trigonal Sn3S4Te2 in P3m1 by rev-vdW-DF2 -> unit-cell volume 231.7 Å³, number of atoms in the cell 9
Hf3Zr3C5N in P31m by PET-MAD-S 1.6 (machine-learned potential) -> unit-cell volume (12 atoms) 151.5 Å³, volume per atom 12.63 Å³
TiCr3N2 in Imm2 by DFT (PBEsol) -> unit-cell volume 119.8 Å³, number of formula units Z 2
monoclinic sodium gold sulfide NaAuS3 in C2/c by DFT (r2SCAN) -> unit-cell volume 484.0 Å³, number of atoms in the cell 20